Y$_2$SiO$_5$(11$\bar{1}$) covered by TiAl$_3$(101) was studied in r²SCAN+rVV10 with HSE06 band edges (remark: this method failed a lab check: a barrier's change between two metals on one substrate), where its electron barrier height equals 1.96 eV and its hole barrier height equals 4.60 eV.
amorphous Ge$_{0.7}$Hf$_{0.3}$O$_2$ deposited on MoTe$_2$ monolayer was studied in r²SCAN with hybrid band edges (remark: a learned potential made the glass; this method failed its lab check), where its conduction band discontinuity (insulator minus the semiconductor) equals 0.356 eV and its valence band discontinuity (barrier for holes from the semiconductor into the insulator) equals 4.856 eV.
Within r²SCAN+rVV10 with HSE06 band edges, CuZn(110) on a LaAlO$_3$(11$\bar{2}$0) substrate is found to have an electron barrier height of 1.61 eV.
Within r²SCAN+rVV10 with HSE06 band edges, Ta(110) on ZrO2(001) (tetragonal zirconia structure) is found to have an electron barrier height of 1.09 eV.
a TiZn$_2$ contact to GaP(001) was studied in r²SCAN with HSE06 band edges (remark: this method failed its lab check), where its electron barrier height equals 1.16 eV and its hole barrier height equals 1.07 eV.
Within r²SCAN+rVV10 with HSE06 band edges, Pm-3m SrTl(100) on F-43m ZnTe(100) (remark: this method failed a lab check: a barrier's change between two metals on one substrate) is found to have an electron barrier height of 0.72 eV and a hole barrier height of 1.31 eV.
Within r²SCAN+rVV10 with HSE06 band edges, Lu$_2$Ti$_2$O$_7$(100) covered by TbTe(100) (remark: this method failed a lab check: a barrier's change between two metals on one substrate; 4f levels left out) is found to have an electron barrier height of 0.444 eV and a hole barrier height of 3.83 eV.
Within r²SCAN with HSE06 band edges, La2Ni3 on AlP(110) (remark: this method failed its lab check) is found to have an electron barrier height of 0.63 eV and a hole barrier height of 1.63 eV.
Within r²SCAN+rVV10 with HSE06 band edges, Pd(001) on a LaGaO$_3$(100) substrate is found to have an electron barrier height of 2.64 eV.
Within r²SCAN+rVV10 with HSE06 band edges, PbZrO$_3$(100) covered by TiGe$_2$(111) (remark: this method failed a lab check: a barrier's change between two metals on one substrate) is found to have an electron barrier height of 2.01 eV and a hole barrier height of 1.52 eV.
Within r²SCAN with HSE06 band edges, a TaC contact to Cd$_2$SeTe(110) (remark: this method failed a lab check: a barrier's change between two contacts on one III–V crystal; this method failed a lab check: a barrier's change between two nitrides or other such compounds on Si or Ge) is found to have an electron barrier height of -0.31 eV and a hole barrier height of 1.40 eV.
KLaS$_2$(0001) covered by Nb$_3$Te(111) was studied in r²SCAN+rVV10 with HSE06 band edges (remark: this method failed a lab check: a barrier's change between two metals on one substrate), where its electron barrier height equals -0.04 eV and its hole barrier height equals 3.48 eV.
LaCuOSe(100) covered by PtGe$_2$(110), fit 4 was studied in r²SCAN+rVV10 with HSE06 band edges (remark: this method failed a lab check: a barrier's change between two metals on one substrate), where its electron barrier height equals 1.96 eV and its hole barrier height equals 0.661 eV.
Pd(111)/SnSe$_2$ monolayer was studied in r²SCAN+rVV10 with HSE06 band edges (remark: this method failed a lab check: a barrier's change between two contacts, against spectra), where its electron barrier height equals 0.179 eV and its hole barrier height equals 1.256 eV.
Within r²SCAN with hybrid band edges, amorphous Y2O3 on SiGe (remark: a learned potential made the glass; this method failed its lab check) is found to have a conduction band discontinuity (insulator minus the semiconductor) of 1.813 eV and a valence band discontinuity (barrier for holes from the semiconductor into the insulator) of 2.77 eV.
BaSnO$_3$(100) covered by TaN(11$\bar{2}$0) (P$\bar{6}$2m) was studied in r²SCAN+rVV10 with HSE06 band edges (remark: this method failed a lab check: a barrier's change between two metals on one substrate), where its electron barrier height equals 0.302 eV and its hole barrier height equals 2.28 eV.
a Rh contact to GaSb(110) was studied in r²SCAN with HSE06 band edges (remark: this method failed a lab check: a barrier's change between two contacts on one III–V crystal; this method failed a lab check: a barrier's change between two nitrides or other such compounds on Si or Ge), where its electron barrier height equals 0.436 eV and its hole barrier height equals 0.101 eV.
Within r²SCAN+rVV10 with HSE06 band edges, Ru(10$\bar{1}$1)/ZrNCl monolayer (remark: this method failed a lab check: a barrier's change between two contacts, against spectra) is found to have an electron barrier height of 0.111 eV and a hole barrier height of 2.77 eV.
Within r²SCAN+rVV10 with HSE06 band edges, AlGaAs$_2$(100) [zincblende (110)] covered by CoAl(110) (remark: this method failed a lab check: a barrier's change between two metals on one substrate) is found to have an electron barrier height of 0.674 eV and a hole barrier height of 1.08 eV.
Within r²SCAN with HSE06 band edges, CaSi on SiGe(001) is found to have an electron barrier height of 0.706 eV and a hole barrier height of 0.329 eV.
Within r²SCAN with HSE06 band edges, a Ni$_3$B contact to 4H-SiC(0001) (remark: this method failed its lab check) is found to have an electron barrier height of 1.24 eV and a hole barrier height of 1.89 eV.
Rh(111) on a Ta$_3$N$_5$(011) substrate was studied in r²SCAN+rVV10 with HSE06 band edges, where its electron barrier height equals 0.44 eV.
Within r²SCAN+rVV10 with HSE06 band edges, GaPO$_4$(0001) covered by Zr(0001) (remark: this method failed a lab check: a barrier's change between two metals on one substrate) is found to have an electron barrier height of 1.16 eV and a hole barrier height of 5.55 eV.
Cl interstitial at the NiGe(010)/Ge(001) interface (1.55×10¹⁴ atoms/cm²) was studied in DFT-r2SCAN (remark: another sort of site lies lower; a nearly equal site gives another shift; the Fermi level reaches a band edge; a lone dopant may differ; an idealized interface; this method failed its lab check), where its electron SBH equals 0.37 eV and its SBH for holes equals -0.01 eV.
F in an interstitial site at the interface between PtSi(110) and the Si$_{0.5}$Ge$_{0.5}$(111) substrate (1.25×10¹⁴ atoms/cm²) was studied in DFT-r2SCAN (remark: another sort of site lies lower; the Fermi level reaches a band edge; a lone dopant may differ; an idealized interface; this method failed its lab check), where its electron SBH equals 0.65 eV and its SBH for holes equals -0.06 eV.
Ag(111) on a tetragonal zirconia-structured ZrO$_2$(101) substrate was studied in r²SCAN+rVV10 with HSE06 band edges, where its electron barrier height equals 1.56 eV.
Within r²SCAN+rVV10 with HSE06 band edges, InSe(0001) (P$\bar{6}$m2) covered by Tc(0001) (remark: this method failed a lab check: a barrier's change between two metals on one substrate) is found to have an electron barrier height of -0.08 eV and a hole barrier height of 1.18 eV.
Within r²SCAN+rVV10 with HSE06 band edges, Gd$_2$O$_3$(110) covered by YH$_2$(111), fit 2 (remark: this method failed a lab check: a barrier's change between two metals on one substrate; 4f levels left out) is found to have an electron barrier height of 1.16 eV and a hole barrier height of 4.23 eV.
Zn(10$\bar{1}$0)/α-In$_2$Se$_3$ monolayer (octahedral In down) was studied in r²SCAN+rVV10 with HSE06 band edges (remark: this method failed a lab check: a barrier's change between two contacts, against spectra), where its electron barrier height equals -0.543 eV and its hole barrier height equals 2.081 eV.
a Cu$_2$Sb contact to Ge(111) was studied in r²SCAN with HSE06 band edges (remark: this method failed its lab check), where its electron barrier height equals 0.36 eV and its hole barrier height equals 0.29 eV.
Within r²SCAN with HSE06 band edges, HfB2 on α-Ga2O3(0001) (remark: this method failed its lab check) is found to have an electron barrier height of -0.04 eV and a hole barrier height of 4.66 eV.
Within r²SCAN+rVV10 with HSE06 band edges, Pm-3m TiRu(100) on Pm-3m BaZrO3(100) (remark: this method failed a lab check: a barrier's change between two metals on one substrate) is found to have an electron barrier height of 1.83 eV and a hole barrier height of 2.85 eV.